{"formula": "ThCr2Si2-type CeNi2As2", "xc": "r²SCAN", "E_above_hull [meV per atom]": 38, "cohesive energy [eV/atom]": 4.67, "DOS(EF) [per eV per atom]": 0.39, "bare Sommerfeld coefficient [mJ/(mol K²)]": 4.55, "density ρ [g/cm^3]": 8.09}
{"formula": "orthorhombic vanadium manganese silicide (V2MnSi6)", "sg": "C222", "xc": "r²SCAN", "E_above_hull [meV per atom]": 22, "cohesive energy [eV/atom]": 4.88, "DOS(EF) [per eV per atom]": 0.24, "bare Sommerfeld coefficient [mJ/(mol K²)]": 5.13, "density ρ [g/cm^3]": 4.96}
{"formula": "Lu6Co30P19", "sg": "P-6", "xc": "r²SCAN", "E_above_hull [meV per atom]": 6, "cohesive energy [eV/atom]": 4.99, "DOS(EF) [per eV per atom]": 0.32, "bare Sommerfeld coefficient [mJ/(mol K²)]": 41.2, "density ρ [g/cm^3]": 8.79}
{"formula": "Sc2Pd2In", "sg": "P4/mbm", "xc": "r²SCAN", "E_above_hull [meV per atom]": 0.0, "cohesive energy [eV/atom]": 4.60, "DOS(EF) [per eV per atom]": 0.43, "bare Sommerfeld coefficient [mJ/(mol K²)]": 5.10, "density ρ [g/cm^3]": 7.31}